Computed values

orthorhombic TiNbZnSn intermetallic (Pmmm) by r2SCAN meta-GGA → 44 component of the elastic stiffness tensor in Voigt notation 95.4 GPa, 55 component of the elastic stiffness tensor in Voigt notation 101 GPa, 66 component of the elastic stiffness tensor in Voigt notation 101 GPa
rhombohedral potassium sodium gallium hydride (KNaGa$_2$H$_8$) (R$\bar{3}$m) by r2SCAN meta-GGA → convex hull distance ΔE$_{hull}$ 0.0 meV atom⁻¹, atomization energy per atom 2.40 eV/atom, ρ 2.19 g/cm³
hexagonal vanadium gallium tin carbide (V$_4$GaSnC$_2$) (P$\bar{6}$m2) by r2SCAN meta-GGA → closest V–C contact distance 2.03 Å, closest V–Ga contact distance 2.69 Å, closest V–Sn contact distance 2.84 Å
MgV4O10·4H2O (P-1), (010) surface, ending in O over O and H, from the bulk band edges by r2SCAN+U → VBM depth below vacuum 6.02 eV
Sc4GaAlO (Cmcm) by r2SCAN meta-GGA → wavelength of the reflectance dip 520 nm, reflectance at the dip 44 %
spodiosite-type CrCa$_2$O$_4$Cl by r2SCAN+U → bulk modulus B 64 GPa
LaCd(111) (Pm$\bar{3}$m)/CaCO$_3$(10$\bar{1}$4) (R$\bar{3}$c) junction by r2SCAN+rVV10 → shortest nearest-neighbor distance across the interface 2.51 Å, interfacial dipole shift 0.23 eV
triclinic OsCsHCl$_6$ (P$\bar{1}$) by r2SCAN+rVV10 → electron effective mass at 7° from [10$\bar{1}$] 5.1 m0, electron effective mass at 13° from [101] 26 m0, m$_e$* at 9° from the (010) plane normal 33 m0